First-principles data

LDA run on NbIrCo2 intermetallic (space group P4/mmm) finished: density of states within about 0.2 eV of the Fermi level = 0.852 states/eV per atom, mean Fermi velocity = 3.195 10⁵ m/s
r2SCAN run on Ti2NiPtAl2 intermetallic (space group P-6m2) finished: field gradient Vzz (Ti) = -3.80 ×10²¹ V/m², field gradient's asymmetry (Ti) = 0.01, quadrupole coupling size (Ti) = 22.7 MHz, highest NQR line (Ti) = 4.87 MHz, field gradient Vzz (Ni) = 1.71 ×10²¹ V/m², field gradient's asymmetry (Ni) = 0.01